RuRh3Au4 (C222); PBEsol; conventional cell volume (16 atoms) 242.6 Å³; volume per atom 15.16 Å³
Cr2 O5 Sr1 (P21/m); PBEsol; cell volume V (16 atoms) 201.8 Å³; volume per atom 12.61 Å³
Ga2 Pd2 Sc1 (P-3m1); SCAN+rVV10; cell volume V (5 atoms) 85.83 Å³
Mn1 Rb2 S4 Si1 (Fddd); r2SCAN+rVV10; cell volume 1762 Å³; number of formula units Z 8
Al1 Si2 Ti2 (Pmmn); r²SCAN; unit cell volume (10 atoms) 148.7 Å³
C6H16GaNO (P21); r2SCAN+rVV10; cell volume V (50 atoms) 419.0 Å³
Sc3Pd2Mg (P4/mmm); vdW-DF3-opt1; cell volume V 113.8 Å³; number of atoms in the cell 6; volume per atom 18.96 Å³
HfTa3CN3 (Pm-3m); PBEsol; unit cell volume 86.28 Å³; number of atoms in the cell 8
2H-tin disulfide (P-3m1); r2SCAN+D3(BJ)-ATM; volume of the unit cell (3 atoms) 69.72 Å³; volume per atom 23.24 Å³
bismuth telluride (Bi2Te3) (P21/m); HSE06; volume of the conventional unit cell 377.2 Å³; number of atoms in the cell 10
RbSn2Te2Cl (Pmn21); HSE06; unit cell volume (Z = 2) 425.4 Å³; volume per atom 35.45 Å³
ScSBr (Pmmn); r2SCAN+rVV10; unit-cell volume 151.9 Å³; number of atoms in the cell 6; volume per atom 25.31 Å³
TiMoGaC (P-3m1); r²SCAN; unit cell volume 107.0 Å³; number of atoms in the cell 8
Nb2 Pt1 (I4/mcm); AM05; unit cell volume 208.5 Å³; number of formula units Z 4
IrMo2Al (P4/mmm); PET-OMat-S (machine-learned potential); volume of the unit cell (4 atoms) 60.52 Å³; volume per atom 15.13 Å³
Mg1 N4 Y2 Zr1 (I-42m); PBEsol; cell volume (Z = 2) 256.6 Å³
yttrium titanium tantalate (YTiTaO6) (P21/c); r2SCANh; unit-cell volume 420.1 Å³; number of atoms in the cell 36
La3 Li1 S4 (Pm-3m); r2SCAN+rVV10; unit-cell volume (8 atoms) 195.8 Å³
Ag2 Na1 P1 S4 (I-4); MACE-MPA-0+D3(BJ) (machine-learned potential); unit cell volume 355.0 Å³; number of atoms in the cell 16
Be5 Ni1 (F-43m); PBE; unit cell volume (Z = 4) 195.4 Å³; volume per atom 8.140 Å³
O5 Sn3 Te1 (P2/m); r2SCAN+rVV10; cell volume V 1140 Å³; number of atoms in the cell 72; volume per atom 15.84 Å³
Co1 Ni4 Si10 (I4/m); GFN1-xTB (tight binding) (remark: doubtful: it relaxed to a cell whose proportions differ from the given one's by over 8%); unit-cell volume 445.1 Å³; number of atoms in the cell 30
Sr3Hf2O7 (Cmc21); r²SCAN; unit cell volume 699.4 Å³; number of atoms in the cell 48; volume per atom 14.57 Å³
aluminum phosphate (AlPO4) (P21); PBE; volume of the conventional unit cell (Z = 2) 194.3 Å³; volume per atom 16.19 Å³